compound  space group  theory  result  experiment
NaCu₃O₄  Pm3̄n  PBE  density ρ 5.60 g/cc; energy relative to the most stable decomposition products 26 meV/atom; crystal binding energy relative to isolated atoms 3.77 eV per atom; DOS(EF) 0.46 per eV per atom  -
Ni2AlSi  Fm-3m  PBE  density ρ 6.21 g/cc; energy relative to the most stable decomposition products 51 meV/atom; crystal binding energy relative to isolated atoms 4.90 eV per atom; DOS(EF) 0.30 per eV per atom  -
K₂TiP₂  Ibam  PBE  density ρ 2.10 g/cc; energy relative to the most stable decomposition products -13 meV/atom; crystal binding energy relative to isolated atoms 3.48 eV per atom  -
LuOBr  P4/nmm  r²SCAN+D4  density ρ 7.59 g/cc  -
GdOCl  R3̄m  r²SCAN+rVV10  density ρ 5.82 g/cc; energy relative to the most stable decomposition products 44 meV/atom; crystal binding energy relative to isolated atoms 6.24 eV per atom  -
Bi2C40(CO3)3  R3  r²SCAN+rVV10  density ρ 3.43 g/cc; energy relative to the most stable decomposition products 15 meV/atom; crystal binding energy relative to isolated atoms 7.07 eV per atom  -
Ca5CdSn3  R-3m  PBEsol  density ρ 4.16 g/cc; DOS(EF) 0.74 per eV per atom  -
CaAgSb  Pnma  r2SCAN  density ρ 5.98 g/cc; energy relative to the most stable decomposition products 7 meV/atom  -
Co3CdN  Pm-3m  r2SCAN  density ρ 9.02 g/cc; energy relative to the most stable decomposition products 77 meV/atom; crystal binding energy relative to isolated atoms 3.93 eV per atom; DOS(EF) 0.55 per eV per atom  -
Hf₂GeO₆  C2/c  PBE  density ρ 8.38 g/cc; energy relative to the most stable decomposition products 101 meV/atom; crystal binding energy relative to isolated atoms 6.67 eV per atom  -
half-Heusler HfRhSb  F-43m  r2SCAN  density ρ 10.89 g/cc; crystal binding energy relative to isolated atoms 5.84 eV per atom  -
Ba₃TaAs₅  P6₃/m  r2SCAN  density ρ 6.34 g/cc; energy relative to the most stable decomposition products 69 meV/atom; crystal binding energy relative to isolated atoms 4.17 eV per atom; DOS(EF) 0.92 per eV per atom  -
BaBi₃  P6₃/mmc  r2SCAN  density ρ 8.37 g/cc; crystal binding energy relative to isolated atoms 2.68 eV per atom; DOS(EF) 0.74 per eV per atom  -
SrCrO₄  P6₂22  r²SCAN+U  density ρ 3.07 g/cc; energy relative to the most stable decomposition products 31 meV/atom  SrCrO4 (P21/c): density 3.89 g/cm³ (288 to 298 K)
CsPdF₆  R3̄  r²SCAN+rVV10  density ρ 4.55 g/cc; energy relative to the most stable decomposition products -18 meV/atom; crystal binding energy relative to isolated atoms 3.15 eV per atom; DOS(EF) 0.70 per eV per atom  -
Ac2MnMoO6  P-1  r²SCAN+U  density ρ 8.44 g/cc; energy relative to the most stable decomposition products 20 meV/atom  -
AgLaTi₂O₆  R32  r2SCAN  density ρ 6.25 g/cc; energy relative to the most stable decomposition products 46 meV/atom; crystal binding energy relative to isolated atoms 6.30 eV per atom  -
CdZn₂SSe₂  I4̄m2  PBEsol  density ρ 5.199 g/cc; average nearest-neighbour interatomic distance 2.428 Å; unit-cell edge length a 4.004 Å; lattice parameter c 17.26 Å; mean Cd-site bond distance (CN = 4) 2.609 Å  -
LuAuSi  P6̄m2  r2SCAN  density ρ 11.66 g/cc; energy relative to the most stable decomposition products -23 meV/atom; crystal binding energy relative to isolated atoms 4.96 eV per atom; DOS(EF) 0.14 per eV per atom  -
Ni₃GaAl₂  P6/mmm  r2SCAN  density ρ 6.00 g/cc; crystal binding energy relative to isolated atoms 4.47 eV per atom; DOS(EF) 0.361 per eV per atom  -
Ca₂Pt₂Al  C2/c  r2SCAN  density ρ 7.75 g/cc; energy relative to the most stable decomposition products -56 meV/atom; crystal binding energy relative to isolated atoms 4.91 eV per atom; DOS(EF) 0.33 per eV per atom  -
WGeTa  I4mm  PBEsol  density ρ 15.21 g/cc; average nearest-neighbour interatomic distance 2.742 Å; unit-cell edge length a 3.334 Å; lattice parameter c 8.594 Å; mean Ta-site bond distance (CN = 10) 2.786 Å  -
PdSe  P42/m  r2SCAN  density ρ 7.68 g/cc; crystal binding energy relative to isolated atoms 3.70 eV per atom; DOS(EF) 0.05 per eV per atom  density 7.8 g/cm³
MgIn₂Se₄  R3̄m  r²SCAN+rVV10  density ρ 5.01 g/cc; energy relative to the most stable decomposition products -12 meV/atom; crystal binding energy relative to isolated atoms 3.47 eV per atom  -